Calculations on Ni5Te4 (I4/m, #87) with r²SCAN yield a cell volume per atom of 18 Å^3/atom.

With r²SCAN, we obtain for the (10-10) facet of PbCa2Br6 (P-31m, #162) (d_slab = 6.3 Å) a theoretical band-gap energy of 4.0 eV.

Calculations on Mg4La3Ge4 (Immm, #71) with r²SCAN yield a N(E_F) of 0.42 per eV per atom.

With r2SCAN+rVV10, we obtain for the (110) surface of Ag2InBS4 (I-4) a specific surface energy of 0.5 J/m².